Ba₂CuZn (space group No. 38) by DFT (r2SCAN) -> distance to the convex hull 56 meV atom⁻¹, E_coh per atom 2.43 eV/atom, DOS at the Fermi level 0.78 per eV per atom, unrenormalized Sommerfeld coefficient γ0 7.36 mJ/(mol K²), D_calc 4.81 g cm⁻³